As₂Ba₅OS in Cmc2₁, electrons in the conduction band; r2SCAN + SOC (remark: The undoped crystal's own electrons and holes change the coefficient by 10 μV/K or more up to 10¹⁸ per cm³ at 900 K, and the second set's often at heavier doping and lower temperature too. Those values hang on the gap, and on giving electrons and holes the same relaxation time. r2SCAN usually makes a gap too narrow. HSE06 gives these bands a gap of 1.12 eV); Seebeck coefficient at 600 K and a carrier concentration of 1e+18 cm⁻³: -507 μV K⁻¹; Seebeck coefficient at 600 K and a carrier concentration of 1e+19 cm⁻³: -312 μV K⁻¹; Seebeck coefficient at 600 K and a carrier concentration of 1e+20 cm⁻³: -134 μV K⁻¹
EuHfS₃ in Pnma; r²SCAN; average vibrational frequency of the europium atoms: 81 1/cm; average vibrational frequency of the hafnium atoms: 112 1/cm; average vibrational frequency of the sulfur atoms: 231 1/cm